Simulation summary

PET-OMat-S (machine-learned potential) predicts that tetragonal Na₂InGaSe₄ in No. 82 (at a pressure of 1.5 GPa) has a lowest optical phonon frequency at Γ (imaginary shown as negative) of 47.74 cm^-1.

PET-OMat-S+D3(BJ) (machine-learned potential) gives monoclinic InGaAl₃Sb₅ in No. 8 a lowest optical phonon frequency at Γ (imaginary shown as negative) of 38.08 cm^-1.